DFT (r2SCAN) gives Ag2MgSiSe4 (space group Pc) a cell volume per atom of 25.2 Å^3/atom.

PBEsol with the coupling to phonons gives V3N2 (space group R-3c) an electronic heat capacity coefficient γel of 14.58 mJ/(mol K²).